Computed values

Task: estimate the PBE0 result for ZrSn2O6 (space group P-31m).
Answer: DFT-PBE0 energy gap Eg 5.74 eV

Task: estimate the PBE0 result for NdGaO3 (space group P6_3cm) (remark: 4f levels left out).
Answer: DFT-PBE0 energy gap Eg 5.03 eV
Measurements on NdGaO3 (Pnma) find a band gap of 3.8 eV (single crystal).